r2SCAN+rVV10 with HSE06 band edges run on orthorhombic platinum monogermanide (001) contact to tetragonal SrTiN2(001) (remark: this method failed a lab check: a barrier's change between two metals on one substrate) finished: Schottky barrier height for electrons = 0.24 eV, Schottky barrier height for holes = 1.67 eV
r2SCAN+rVV10 with HSE06 band edges run on P6/mmm YbSi2(11-20) on Fm-3m SrF2(111) (remark: this method failed a lab check: a barrier's change between two metals on one substrate) finished: Schottky barrier height for electrons = 3.04 eV, Schottky barrier height for holes = 6.03 eV
r2SCAN with HSE06 band edges run on cobalt disilicide/gallium phosphide (100) Schottky contact (remark: this method failed a lab check: a barrier's change between two contacts on one III–V crystal; this method failed a lab check: a barrier's change between two nitrides or other such compounds on Si or Ge) finished: Schottky barrier height for electrons = 1.32 eV, Schottky barrier height for holes = 0.917 eV
r2SCAN+rVV10 with HSE06 band edges run on tetragonal niobium phosphide (101) contact to α-ThSiO4(110) (remark: this method failed a lab check: a barrier's change between two metals on one substrate) finished: Schottky barrier height for electrons = 2.14 eV, Schottky barrier height for holes = 4.66 eV
r2SCAN with hybrid band edges run on 1L-MoS2 with a Ti0.5Y0.5O1.27N0.32 overlayer (remark: a learned potential made the glass; this method failed its lab check) finished: conduction band offset (CBO, Ti0.5Y0.5O1.27N0.32 minus MoS2) = 2.065 eV, valence band offset (VBO, barrier for holes from MoS2 into Ti0.5Y0.5O1.27N0.32) = 0.09 eV
r2SCAN+rVV10 with HSE06 band edges run on I4/mcm TiSb2(110) on P63mc MgTe(10-10) (remark: this method failed a lab check: a barrier's change between two metals on one substrate) finished: Schottky barrier height for electrons = 1.58 eV, Schottky barrier height for holes = 1.53 eV
r2SCAN+rVV10 with HSE06 band edges run on 1L-α-In2Se3 (octahedral indium down)/zinc(10-10) interface (remark: this method failed a lab check: a barrier's change between two contacts, against spectra) finished: Schottky barrier height for electrons = -0.543 eV, Schottky barrier height for holes = 2.08 eV
r2SCAN+rVV10 with HSE06 band edges run on I41/amd Sn(101) on P63/mmc AgCoO2(0001) (remark: this method failed a lab check: a barrier's change between two metals on one substrate) finished: Schottky barrier height for electrons = 1.14 eV, Schottky barrier height for holes = 1.65 eV
r2SCAN+rVV10 with HSE06 band edges run on orthorhombic BaPd(010) contact to hexagonal aluminum nitride (10-10) (remark: this method failed a lab check: a barrier's change between two metals on one substrate) finished: Schottky barrier height for electrons = 3.07 eV, Schottky barrier height for holes = 2.58 eV
r2SCAN+rVV10 with HSE06 band edges run on pyrite-type palladium diarsenide (100) contact to tetragonal iron trigallide (001) (remark: this method failed a lab check: a barrier's change between two metals on one substrate) finished: Schottky barrier height for electrons = 0.37 eV, Schottky barrier height for holes = 0.55 eV
r2SCAN+rVV10 with HSE06 band edges run on cubic cobalt monosilicide (100) contact to tetragonal Sr3Ti2O7(001) (remark: this method failed a lab check: a barrier's change between two metals on one substrate) finished: Schottky barrier height for electrons = 0.628 eV, Schottky barrier height for holes = 2.82 eV
r2SCAN with HSE06 band edges run on AuCu/3C-SiC(110) Schottky contact (remark: this method failed its lab check) finished: Schottky barrier height for electrons = 0.84 eV, Schottky barrier height for holes = 1.38 eV
r2SCAN with HSE06 band edges run on Pt3Zn/aluminum nitride (0001) Schottky contact (remark: this method failed its lab check) finished: Schottky barrier height for electrons = 3.27 eV, Schottky barrier height for holes = 2.34 eV
r2SCAN+rVV10 with HSE06 band edges run on tetragonal trinickel phosphide (110) contact to rock-salt magnesium oxide (100) (remark: this method failed a lab check: a barrier's change between two metals on one substrate) finished: Schottky barrier height for electrons = 3.02 eV, Schottky barrier height for holes = 3.68 eV
r2SCAN with HSE06 band edges run on HfW2/zinc oxide (10-10) Schottky contact (remark: this method failed its lab check) finished: Schottky barrier height for electrons = -0.47 eV, Schottky barrier height for holes = 2.97 eV
r2SCAN+rVV10 with HSE06 band edges run on 1L-PdS2/aluminum(111) interface (remark: the sheet didn't stay whole; this method failed a lab check: a barrier's change between two contacts, against spectra) finished: Schottky barrier height for electrons = 0.762 eV, Schottky barrier height for holes = 1.475 eV
r2SCAN+rVV10 with HSE06 band edges run on nickel(001) on copper aluminum oxide (01−12) finished: Schottky barrier height for electrons = 1.88 eV
r2SCAN with HSE06 band edges run on NbIr on AlN(000-1) (remark: this method failed its lab check) finished: Schottky barrier height for electrons = 1.77 eV, Schottky barrier height for holes = 3.84 eV
r2SCAN with HSE06 band edges run on AuSn on InP(001) (remark: this method failed its lab check) finished: Schottky barrier height for electrons = 0.45 eV, Schottky barrier height for holes = 0.89 eV
r2SCAN with HSE06 band edges run on molybdenum disilicide/silicon(110) Schottky contact, with Li segregated at the interface (remark: this method failed its lab check) finished: Schottky barrier height for electrons = 0.44 eV, Schottky barrier height for holes = 0.67 eV
r2SCAN+rVV10 with HSE06 band edges run on NaTl-type LiGa(100) contact to cubic indium antimonide (100) (remark: this method failed a lab check: a barrier's change between two metals on one substrate) finished: Schottky barrier height for electrons = 0.00 eV, Schottky barrier height for holes = 0.09 eV
r2SCAN with HSE06 band edges run on Pd2Ge/AlGaN2(10-10) Schottky contact (remark: this method failed its lab check) finished: Schottky barrier height for electrons = 1.96 eV, Schottky barrier height for holes = 2.22 eV
r2SCAN with HSE06 band edges run on hafnium monosilicide/cadmium selenide (0001) Schottky contact (remark: this method failed a lab check: a barrier's change between two contacts on one III–V crystal; this method failed a lab check: a barrier's change between two nitrides or other such compounds on Si or Ge) finished: Schottky barrier height for electrons = -0.58 eV, Schottky barrier height for holes = 1.99 eV
r2SCAN+rVV10 with HSE06 band edges run on cubic SrTl(100) contact to tetragonal zirconia(001) (remark: this method failed a lab check: a barrier's change between two metals on one substrate) finished: Schottky barrier height for electrons = 0.434 eV, Schottky barrier height for holes = 5.26 eV